Formula  Theory  Remark  Hole Schottky barrier [eV]
interface between Ta$_{3}$Fe and amorphous HfSiO$_{4}$  r2SCAN with HSE06 band edges  a learned potential made the glass; doubtful  4.89